formula & symmetry & method & result \\
\hline
K3Y2SbTe6 & C2/m & r²SCAN+rVV10 & Te 5s orbital occupancy per atom 1.8; band center ε_5s − E_VBM of occupied Te states -10.14 eV; Te 5p orbital occupancy per atom 4.8; band center ε_5p − E_VBM of occupied Te states -1.58 eV \\
KErS2 & R-3m, No. 166 & r²SCAN+rVV10 & K 3p orbital occupancy per atom 6.0; band center ε_3p − E_VBM of occupied K states -12.80 eV; Er 5d orbital occupancy per atom 1.8; S 3p orbital occupancy per atom 4.9; band center ε_3p − E_VBM of occupied S states -1.54 eV \\
Ca2Ga3Sn & Cm, No. 8 & r2SCAN & Ga 4s orbital occupancy per atom 1.2; mean energy of the filled gallium 4s states measured from the Fermi level -6.49 eV; Ga 4p orbital occupancy per atom 2.5; mean energy of the filled gallium 4p states measured from the Fermi level -3.04 eV; Sn 5s orbital occupancy per atom 1.4; mean energy of the filled tin 5s states measured from the Fermi level -7.60 eV \\
Mg2ZrRh3 & P-3m1, No. 164 & r2SCAN & Zr 4d orbital occupancy per atom 2.9; mean energy of the filled zirconium 4d states measured from the Fermi level -3.01 eV; Rh 4d orbital occupancy per atom 8.6; mean energy of the filled rhodium 4d states measured from the Fermi level -2.44 eV \\
NbZn2Ga & P4/mmm, No. 123 & r2SCAN & Nb 4d orbital occupancy per atom 5.0; mean energy of the filled niobium 4d states measured from the Fermi level -2.44 eV; Zn 3d orbital occupancy per atom 9.9; mean energy of the filled zinc 3d states measured from the Fermi level -7.76 eV; Ga 4s orbital occupancy per atom 1.3; mean energy of the filled gallium 4s states measured from the Fermi level -7.38 eV \\
YAc(BO3)2 & C2/c, No. 15 & r2SCAN & B 2p orbital occupancy per atom 1.0; band center ε_2p − E_VBM of occupied B states -4.34 eV; O 2p orbital occupancy per atom 4.8; band center ε_2p − E_VBM of occupied O states -2.64 eV \\
SrTaO3 & P4/mbm & r2SCAN & Ta 5d orbital occupancy per atom 2.9; mean energy of the filled tantalum 5d states measured from the Fermi level -5.99 eV; O 2p orbital occupancy per atom 5.1; mean energy of the filled oxygen 2p states measured from the Fermi level -6.88 eV \\
BaHgSn2Br8 & P-1 & r²SCAN+rVV10 & Sn 5p orbital occupancy per atom 1.5; Br 4p orbital occupancy per atom 5.5; band center ε_4p − E_VBM of occupied Br states -2.08 eV \\
Ca2As2Te & I4/mmm, No. 139 & r²SCAN+rVV10 & Te 5p orbital occupancy per atom 5.3; mean energy of the filled tellurium 5p states measured from the Fermi level -2.63 eV \\
La3IrPd2Sn3 & P-62m & r2SCAN & Pd 4d orbital occupancy per atom 9.2; mean energy of the filled palladium 4d states measured from the Fermi level -3.29 eV; Sn 5s orbital occupancy per atom 1.3; mean energy of the filled tin 5s states measured from the Fermi level -7.42 eV; Sn 5p orbital occupancy per atom 2.7; mean energy of the filled tin 5p states measured from the Fermi level -2.52 eV \\
C30H24O4P2 & P-1, No. 2 & r²SCAN+rVV10 & C 2p orbital occupancy per atom 2.9; band center ε_2p − E_VBM of occupied C states -4.15 eV; H 1s orbital occupancy per atom 0.7; band center ε_1s − E_VBM of occupied H states -5.25 eV; P 3p orbital occupancy per atom 1.6; band center ε_3p − E_VBM of occupied P states -5.54 eV \\
La2Pd6Sb3 & P-62m & r2SCAN & Sb 5s orbital occupancy per atom 1.5; mean energy of the filled antimony 5s states measured from the Fermi level -10.35 eV; Sb 5p orbital occupancy per atom 3.4; mean energy of the filled antimony 5p states measured from the Fermi level -3.77 eV \\